LaYPS in I4_1md
functional: DFT (r2SCAN)
total magnetic moment per formula unit: 0.00 μB

CsYSeS in P2_1/m
functional: DFT (r2SCAN)
total magnetic moment per formula unit: 0.00 μB

SrNi5P2 in Immm
functional: DFT (r2SCAN)
remark: the magnetic order is undecided
total magnetic moment per formula unit: 0.5 μB

Cr4GaC2S in P-6m2
functional: DFT (r2SCAN)
total magnetic moment per formula unit: 0.00 μB

Li2SrI4 in Pnma
functional: r2SCAN+rVV10
total magnetic moment per formula unit: 0.00 μB

WMo2VS8 in P-6m2
functional: DFT (LDA)
total magnetic moment per formula unit: 0.02 μB

Mn2FePdNi2 in P3m1
functional: DFT (r2SCAN)
remark: another spin order may be lower
total magnetic moment per formula unit: 12.33 μB

Cd6Co in R-3
functional: hybrid DFT (HSE06)
remark: another spin order may be lower
total magnetic moment per formula unit: 2.04 μB

antiperovskite Mn3AlN in Pm-3m
functional: optB88-vdW
remark: other calculations of this phase find no net moment
total magnetic moment per formula unit: 2.64 μB

Ni2RhAl in P4/mmm
functional: r2SCAN+SOC
remark: another spin order may be lower
total magnetic moment per formula unit: 1.15 μB

CaYTe2 in P4/nmm
functional: DFT (r2SCAN)
total magnetic moment per formula unit: 0.00 μB

AuNi in P4/nmm
functional: DFT (PBEsol)
total magnetic moment per formula unit: 0.44 μB

GaTeI in Pnnm
functional: r2SCAN+rVV10
total magnetic moment per formula unit: 0.00 μB

Mn11Pd21 in P4/mmm
functional: DFT (r2SCAN)
total magnetic moment per formula unit: 21.10 μB

A15 vanadium-gallium in Pm-3n
functional: DFT (r2SCAN)
remark: in its own antiferromagnetic order
total magnetic moment per formula unit: 0.00 μB

LaYSi2O7 in C2
functional: DFT (r2SCAN)
total magnetic moment per formula unit: 0.00 μB

C15H14ClCuN3O6 in P-1
functional: r2SCAN+rVV10
total magnetic moment per formula unit: 0.00 μB

CuV2O6 in Pbam
functional: r2SCAN+U+rVV10
total magnetic moment per formula unit: 0.00 μB

K2CoO2 in Ibam
functional: DFT (r2SCAN)
total magnetic moment per formula unit: 0.00 μB

NaTlSe2 in R-3m
functional: r2SCAN+rVV10
total magnetic moment per formula unit: 0.00 μB

Tl2Zn3RhF12 in C2/m
functional: DFT (r2SCAN)
total magnetic moment per formula unit: 1.00 μB

ScNiRu in Imma
functional: DFT (r2SCAN)
total magnetic moment per formula unit: 0.00 μB

LiMg8Zn8Si16P31 in P1
functional: LAK
total magnetic moment per formula unit: 0.00 μB

Y10Rh3Pd27 in I4
functional: DFT (r2SCAN)
remark: the magnetic order is undecided
total magnetic moment per formula unit: 2.28 μB

Th3Si2 in P4/mbm
functional: OFR2
total magnetic moment per formula unit: 0.00 μB

Hg2Mo3I7Br in P-1
functional: r2SCAN+rVV10
total magnetic moment per formula unit: 0.00 μB

SrZr2VN5 in Imm2
functional: DFT (r2SCAN)
total magnetic moment per formula unit: 0.00 μB

LaYNCl3 in P2_1/m
functional: hybrid DFT (HSE06)
total magnetic moment per formula unit: 0.00 μB

Rb3BS3 in P2_1/c
functional: DFT (r2SCAN)
total magnetic moment per formula unit: 0.00 μB

LaMoGa in Pmmn
functional: DFT (r2SCAN)
remark: the magnetic order is undecided
total magnetic moment per formula unit: 0.1 μB

CsNiPO4 in Pna2_1
functional: r2SCAN+U
total magnetic moment per formula unit: 0.00 μB

BaIrGa in P4/nmm
functional: r2SCAN+rVV10
total magnetic moment per formula unit: 0.00 μB